Computed values

Compound; Space group; System; Theory; Remark; Result
Dy2W3O12; C2/c; at 600 K; DFT (r2SCAN); -; "frequency at 50% cumulative lattice thermal conductivity 48 cm^-1; frequency at 90% cumulative lattice thermal conductivity 433 cm^-1"
tetragonal Zn2MnWN4; I-42m; -; DFT (r2SCAN); -; "hole eff. mass (ab plane) 0.98 mₑ; hole effective mass along the c axis 1.0 mₑ"
tetragonal Tl3Cr2Cl7; I4/mmm; -; hybrid DFT (HSE06); -; calculated band gap E_g 0.0 eV
tetragonal AgCu2NbSe4; P-42m; hole carriers; r2SCAN with spin–orbit coupling; -; "thermoelectric power at 300 K and a carrier density of 1e+18 cm⁻³ 525 μV K⁻¹; thermoelectric power at 300 K and a carrier density of 1e+19 cm⁻³ 330 μV K⁻¹; thermoelectric power at 300 K and a carrier density of 1e+20 cm⁻³ 158 μV K⁻¹; thermoelectric power at 300 K and a carrier density of 1e+21 cm⁻³ 56 μV K⁻¹"
orthorhombic LiMnCrO4; Imma; -; r2SCAN+U; -; "second-order elastic constant C44 92.0 GPa; second-order elastic constant C55 98.4 GPa; second-order elastic constant C66 59.2 GPa"
monoclinic Ca3Si2As4; C2/c; -; DFT (r2SCAN); -; average electron effective mass 0.44 mₑ
cubic NdRh3C; Pm-3m; hole carriers; r2SCAN with spin–orbit coupling; The undoped crystal's own electrons and holes change the coefficient by 10 μV/K or more up to 10²¹ per cm³ at 300 K, up to 10²¹ at 600 K and up to 10²¹ at 900 K, and the second set's often at heavier doping and lower temperature too. Those values, of which some even have their sign reversed, hang on the overlap, and on giving electrons and holes the same relaxation time. r2SCAN can close a real gap. In the DFT code and without spin-orbit coupling, HSE06 gives these bands no gap; largest ratio of power factor to scattering time at 900 K 0.0090 ×10¹⁰ W/(m K² s)
hexagonal LiMnP; P-62m; -; DFT (r2SCAN); -; formation energy -0.6 eV/atom